Computed values

Calculations on C4H4BrCsN2O3 in P21/c with HSE yield a theoretical band gap of 4.4 eV.

With HSE, we obtain for CrHfCN in Imma, #74 a theoretical band gap of 0.0 eV.

With r²SCAN+rVV10, we obtain for C13H10BrN3O3 in P-1, #2 an EFG tensor eigenvalue Vzz for Br of 78.1 ×10²¹ V/m², an electric field gradient asymmetry η at the bromine nucleus of 0.05, a size of the Br NMR quadrupolar coupling CQ of 583 MHz and a highest zero-field quadrupole resonance frequency of the Br nuclei of 292 MHz.

Calculations on CaSb3O4Br3 in I4mm, #107 with r²SCAN+rVV10 shifted to the HSE06 gap yield a long-wavelength limit of the optical refractive index n∞ of 2.41, a clamped-ion dielectric permittivity ε(∞) of 5.82, a real part of the complex refractive index at 589 nm of 2.57, a birefringence Δn at long wavelengths of 0.190, a birefringence Δn at 589 nm of 0.189 and a direct optical absorption onset E_onset at 1 μm⁻¹ of 2.31 eV.

Calculations on p-type conduction in CuInTeS in I2_12_12_1, #24 with HSE06 + spin-orbit coupling yield a maximum power factor divided by relaxation time at 300 K of 8.5 ×10¹⁰ W/(m K² s), a maximum power factor divided by relaxation time at 600 K of 31 ×10¹⁰ W/(m K² s) and a maximum power factor divided by relaxation time at 900 K of 55 ×10¹⁰ W/(m K² s).

Measurements on AlN (phase not stated) find a band gap of 6.2 eV (extrapolated to 0 K, Varshni fit). With GW (G0W0@HSE06), we obtain for aluminum nitride in Fm-3m, #225 a theoretical width of the largest electronic gap close to EF of 6.667 eV and a theoretical E_LUMO − E_HOMO of 6.667 eV.

Calculations on Ca2Ag12Al5 in R-3m, #166 with r²SCAN yield an ε′(633 nm) of -18 and an imaginary part of the dielectric constant at a wavelength of 633 nm of 13.

Calculations on the Ba6RhPt2 (213) surface in Pnnm, #58 with r²SCAN yield a workfunction of 2.2 eV.

With r²SCAN, we obtain for Ni3RhPt12 in P4/mmm, #123 an enthalpy of formation of -0.1 eV/atom.

Calculations on AuPF6 in Fm-3m, #225 (cell parameters taken from AuAsF6) with r²SCAN yield a theoretical band gap of 1.9 eV.

Calculations on ammonium hexachlorostannate(IV) in Fm-3m, #225 with r²SCAN+rVV10 shifted to the HSE06 gap yield a direct optical absorption onset E_onset at 10 μm⁻¹ of 5.12 eV, a coefficient of direct absorption for 589 nm light of 0.00 per μm and a theoretical maximum power conversion efficiency of a 0.5 μm thick solar cell from direct absorption of 0.0 %.

Calculations on Cu6GeMoS8 in P6_3mc, #186 with r²SCAN yield a root mean square atomic displacement (S, ∥ c, 298 K) of 0.092 angstrom and a u_rms,⊥c(S, 298 K) of 0.095 angstrom.